DFT results

DFT-r2SCAN run on Ni2TaTi3 (space group P4/mmm, No. 123) finished: position of the reflectivity dip = 530 nm, reflectivity at the dip = 48 %